Simulation summary

At the r²SCAN+rVV10 level, the tin iridium selenide SnIrSe3 in P21/m, #11 shows a real permittivity ε′ at 633 nm of 9.6 and an imaginary part of the dielectric function at 633 nm of 15.
At the DFT (r2SCAN) level, the titanium phosphide Ti2P in I4/mmm, #139 shows a real permittivity ε′ at 633 nm of -5.1 and an imaginary part of the dielectric function at 633 nm of 19.
According to DFT (r2SCAN), the Rh-Zn compound Rh2Zn5 in R-3m, #166 has a real permittivity ε′ at 633 nm of -5.8 and an imaginary part of the dielectric function at 633 nm of 15.
According to r²SCAN+rVV10, the calcium yttrium scandium telluride Ca2YScTe4 in P2/m, #10 has a real permittivity ε′ at 633 nm of 2.7 and an imaginary part of the dielectric function at 633 nm of 2.0.